Q: What does r2SCAN+rVV10 give for C4H6O2S4 (#2)?
A: The hole effective mass at 17° from [101] is 2.0 mₑ, the hole effective mass at 22° from [11−1] is 2.3 mₑ and the hole effective mass at 19° from [1−1−1] is 8.8 mₑ.

Q: What does r2SCAN+rVV10 give for C16H12FNO2S (#2)?
A: The hole effective mass at 18° from the normal to the ac plane is 13 mₑ.

Q: What does r2SCAN+rVV10 give for K2AgAuCl6 (#12)?
A: The hole effective mass at 14° from the c* axis is 0.46 mₑ, the hole effective mass along the b axis is 0.64 mₑ and the hole effective mass at 14 degrees from the crystallographic a direction is 2.0 mₑ.

Task: estimate the r2SCAN+U+rVV10 result for Na2TlCrCl8 (#10).
Answer: effective hole mass along the ab-plane normal 2.3 mₑ and hole eff. mass (a direction) 16 mₑ

Task: estimate the r2SCAN+rVV10 result for ZrSn2Br8 (#12).
Answer: hole effective mass at 19° from [101] 1.4 mₑ, hole effective mass at 15° from [10−1] 2.4 mₑ and hole effective mass along the b axis 3.3 mₑ

Task: estimate the r²SCAN result for yttrium oxyfluoride (YOF) (#70).
Answer: hole eff. mass (a direction) 1.5 mₑ, mh* (∥ c) 1.9 mₑ and hole effective mass along the b axis 5.7 mₑ

Q: What does r2SCAN+rVV10 give for C4H4CuN4O6 (Pmna)?
A: The mh* (∥ c) is 20 mₑ and the hole effective mass along the b axis is 23 mₑ.

Task: estimate the r²SCAN result for BaTa2O6 (C2/m).
Answer: hole effective mass at 6° from the c* axis 0.84 mₑ, hole effective mass at 6 degrees from the crystallographic a direction 2.3 mₑ and hole effective mass along the b axis 6.8 mₑ